Q: What does r²SCAN give for orthorhombic CsAs2Cl7 (Pnma, no. 62)?
A: The cell volume V (Z = 4) is 1298 Å³.

Task: estimate the PBE result for Ta (Im-3m).
Answer: cell volume (2 atoms) 36.38 Å³

Task: estimate the r²SCAN result for cubic SrMg3O4 (Pm-3m, no. 221).
Answer: conventional cell volume 95.28 Å³ and number of atoms in the cell 8

Task: estimate the r2SCAN+D3(BJ) result for YScInGaN4 (Pm).
Answer: conventional cell volume 117.6 Å³ and number of formula units Z 1

Q: What does PBEsol give for orthorhombic Y4SO5 (P21212, no. 18)?
A: The unit-cell volume is 306.7 Å³ and the number of formula units Z is 2.

Task: estimate the r²SCAN result for orthorhombic RbMgNbO4 (Pna21, no. 33).
Answer: volume of the unit cell (28 atoms) 521.6 Å³ and volume per atom 18.63 Å³

Q: What does r²SCAN give for tetragonal RhPd3Pt2 (P4/mmm, no. 123)?
A: The unit cell volume is 89.52 Å³ and the number of atoms in the cell is 6.

Q: What does r²SCAN give for tetragonal AcNi2As2 (P4/nmm, no. 129)?
A: The cell volume V (Z = 2) is 180.0 Å³.

Task: estimate the r²SCAN result for orthorhombic CoMn (Pnma, no. 62).
Answer: cell volume 80.61 Å³ and number of atoms in the cell 8

Task: estimate the r²SCAN result for hexagonal Hf3InB5 (P-6m2, no. 187).
Answer: unit-cell volume (Z = 2) 216.7 Å³ and volume per atom 12.04 Å³

Task: estimate the PBEsol result for FeB-type titanium monosilicide.
Answer: unit-cell volume 116.0 Å³ and number of formula units Z 4

Q: What does rVV10 give for tetragonal CFN (P4/nmm, no. 129)?
A: The unit cell volume (Z = 2) is 101.3 Å³ and the volume per atom is 16.88 Å³.